Crystal & Symmetry & Theory & Result \\
\hline
Ta-W-Mo compound Ta$_{2}$W$_{3}$Mo$_{2}$ & R$\bar{3}$m & r2SCAN+SOC & unit cell volume (hexagonal axes, 21 atoms) 342.3 Å³ \\
InTaP₂O₈ & C2/m & SevenNet-0 (machine-learned potential) & unit cell volume (Z = 2) 396.6 Å³ \\